Computed values

We ran r2SCAN+rVV10 on Ba3In2Sb4 (C2/c, #15) and found that its electric field gradient Vzz at In is -1.95 ×10²¹ V/m², its EFG asymmetry (In) is 0.94, its absolute value of the nuclear quadrupole coupling constant of indium is 36.5 MHz and its highest-frequency In NQR line is 5.62 MHz.